| Crystal | Method | Result |
|---|---|---|
| Bi2O2Se(103) (I4/mmm)/AgLaOS(001) (P4/nmm) junction | r2SCAN+rVV10 | shortest distance across the interface 2.40 angstrom |
| W(110) (Im-3m)/CuInSe2(101) (I-42d) junction | r2SCAN+rVV10 | shortest distance across the interface 2.48 angstrom; interface dipole potential step ΔV 0.02 eV |
| Ag(100) (Fm-3m)/CdSe(100) (F-43m) junction | r2SCAN+rVV10 | shortest distance across the interface 2.74 angstrom; interface dipole potential step ΔV -0.11 eV |
| Mo(110) (Im-3m)/BeO(11-20) (P6_3mc) junction | r2SCAN+rVV10 | shortest distance across the interface 2.25 angstrom; interface dipole potential step ΔV 0.963 eV |
| YB12(111) (Fm-3m)/Ti(0001) (P6_3/mmc) junction | r2SCAN+rVV10 | shortest distance across the interface 2.16 angstrom |
| SiO2(110) (I-42d)/PbCl2(001) (Pnma) junction | r2SCAN+rVV10 | shortest distance across the interface 2.05 angstrom |
| YCu5(10-10) (P6/mmm)/SrTiO3(100) (Pm-3m) junction | r2SCAN+rVV10 | shortest distance across the interface 2.01 angstrom; interface dipole potential step ΔV -0.49 eV |
| Ag(110) (Fm-3m)/AlAsO4(10-12) (P3_121) junction, coincidence cell 4 | r2SCAN+rVV10 | shortest distance across the interface 2.18 angstrom |